* monoclinic BaClI (C2/m, #12): optB88-vdW cell volume 478.9 Å³, number of formula units Z 4, volume per atom 39.91 Å³
* monoclinic ZnPt₂Si₂ (C2/m, #12): DFT (PBEsol) cell volume (10 atoms) 158.8 Å³, volume per atom 15.88 Å³
* tetragonal MoHf₄Ge₃ (I4/mcm, #140): DFT (PBEsol) cell volume (Z = 4) 560.6 Å³
* cubic AuPd₂Sb (Fm-3m, #225): r2SCAN meta-GGA cell volume (Z = 4) 276.6 Å³
* orthorhombic AlYSr₂O₅ (Fmmm, #69): r2SCAN meta-GGA cell volume (Z = 8) 964.1 Å³
* monoclinic NbAs₂ (C2/m, #12): DFT (PBEsol) cell volume 212.6 Å³, number of formula units Z 4
* tetragonal V₂PrLaO₆ (P4/mmm, #123): DFT (PBE) cell volume (Z = 1) 116.9 Å³, volume per atom 11.69 Å³
* triclinic Nb₅In₄CuO₂₀ (P-1, #2): r2SCAN meta-GGA cell volume (Z = 2) 706.8 Å³, volume per atom 11.78 Å³
* cubic Nb₇Sb₈Te₆ (Im-3m, #229): r2SCAN meta-GGA cell volume (Z = 2) 983.2 Å³, volume per atom 23.41 Å³
* tetragonal ZnFe₅Mn₂ (I4/mmm, #139): MACE-MPA-0 (machine-learned potential) cell volume (16 atoms) 185.2 Å³
* BaCuAs (P-6m2): AM05 cell volume 72.81 Å³, number of atoms in the cell 3
* Lu2Cu(SO4)2(TeO3)2 (P-1): r2SCAN+rVV10 cell volume 287.3 Å³, number of atoms in the cell 21
* hexagonal VSe (P-6m2, #187): PBEsol+SOC cell volume 30.02 Å³, number of atoms in the cell 2
* orthorhombic Ni₂PtCo₃W₂ (Pmm2, #25): HSE06 hybrid DFT cell volume (8 atoms) 95.76 Å³, volume per atom 11.97 Å³
* rhombohedral Zn₃GaTi₂ (R-3m, #166): PET-OMat-S (machine-learned potential) cell volume (hexagonal axes) 275.8 Å³, number of atoms in the cell 18
* monoclinic In₂S₃ (Cc, #9): DFT (PBE) cell volume (Z = 4) 545.3 Å³